Computed values

crystal	symmetry	case	method	remark	result
Ba₂(BO₃)Br	P3̄m1, no. 164	point defect Brᵢ, in the growth environment that most promotes this defect	r²SCAN with HSE06 band edges	further charges may be stable	defect formation energy of the +1 charge state for EF at the valence band edge 1.83 eV; defect formation energy of the 0 charge state for EF at the valence band edge 1.07 eV; defect formation energy of the -1 charge state for EF at the valence band edge 1.92 eV
AgCu2SbS4	I-42m	W on Sb's site, in the growth that favours it most	r²SCAN with HSE06 band edges	-	defect formation energy of the +1 charge state for EF at the valence band edge 0.40 eV; defect formation energy of the 0 charge state for EF at the valence band edge 1.11 eV
SrCaTeSe	R3m	interstitial H, in the growth that favours it most	r²SCAN+rVV10 with HSE06 band edges	-	defect formation energy of the +1 charge state for EF at the valence band edge 0.93 eV; defect formation energy of the -1 charge state for EF at the valence band edge 2.97 eV
K₃Zn₂F₇	I4/mmm, no. 139	point defect Al_Zn, in the growth environment that most promotes this defect	r²SCAN with HSE06 band edges	further charges may be stable	defect formation energy of the +1 charge state for EF at the valence band edge -3.87 eV